DFT results

Formula; Space group; Functional; Result
NaTaN2; R-3m; DFT-PBEsol; unit-cell volume (hexagonal axes, 12 atoms) 141.9 Å³
TiGeSi2O8; Imm2; MACE-MPA-0 (machine-learned potential); "unit-cell volume 218.2 Å³; number of formula units Z 2"
Cd3Au3Ag2; C2/m; DFT-HSE06; unit-cell volume (Z = 2) 297.3 Å³
Ca3Cr2Si4O14; C2/c; r²SCAN+U; "unit-cell volume (Z = 4) 1064 Å³; volume per atom 11.56 Å³"